Computed values

r2SCAN+U run on double perovskite Y₂CoMnO₆ finished: formation energy relative to the convex hull = 0.0 meV per atom, density ρ = 5.86 g/cc
r2SCAN+U run on K₂Mn₂(P₂O₇)F₂ (Pbcn, orthorhombic) finished: formation energy relative to the convex hull = 0.0 meV per atom, density ρ = 3.20 g/cc
r2SCAN+U run on CsPu₃F₁₀ (C2/m, monoclinic) finished: formation energy relative to the convex hull = 32 meV per atom, density ρ = 7.68 g/cc
r2SCAN+U run on Cs₂AgCeBr₆ (Fm3̄m, cubic) finished: formation energy relative to the convex hull = 6 meV per atom, density ρ = 4.37 g/cc
r2SCAN run on Ba₂BiScTi₂O₉ (Cmmm, orthorhombic) finished: formation energy relative to the convex hull = 87 meV per atom, cohesive energy of the solid = 6.06 eV per atom, density ρ = 6.60 g/cc, formation energy with SOC = -3.010 eV per atom
r2SCAN+rVV10 run on KLiSeCl6 (P312) finished: formation energy relative to the convex hull = 51 meV per atom, cohesive energy of the solid = 2.71 eV per atom, density ρ = 2.34 g/cc
r2SCAN+rVV10 run on Fr₂Rh₃Se₄ (Fmmm, orthorhombic) finished: formation energy relative to the convex hull = 0.0 meV per atom, density ρ = 6.99 g/cc, formation energy with SOC = -0.726 eV per atom
r2SCAN run on Tl₃Zn₂SnF₉ (P3̄m1, trigonal) finished: formation energy relative to the convex hull = 49 meV per atom, cohesive energy of the solid = 3.62 eV per atom, density ρ = 7.21 g/cc, formation energy with SOC = -2.220 eV per atom
r2SCAN+rVV10 run on BiScSe3 (R3m) finished: formation energy relative to the convex hull = 42 meV per atom, cohesive energy of the solid = 4.14 eV per atom, density ρ = 6.17 g/cc, formation energy with SOC = -1.115 eV per atom
r2SCAN+rVV10 run on BaCaZnP₂ (Cmc2₁, orthorhombic) finished: formation energy relative to the convex hull = 91 meV per atom, cohesive energy of the solid = 3.72 eV per atom, density ρ = 3.83 g/cc
r2SCAN+U run on rubidium hexafluorocobaltate(III) (C2/m, monoclinic) finished: formation energy relative to the convex hull = 0.0 meV per atom, density ρ = 3.91 g/cc
r2SCAN+rVV10 run on AuSbP₂F₁₂ (P2₁/c, monoclinic) finished: formation energy relative to the convex hull = 111 meV per atom, cohesive energy of the solid = 3.95 eV per atom, density ρ = 4.16 g/cc, formation energy with SOC = -2.423 eV per atom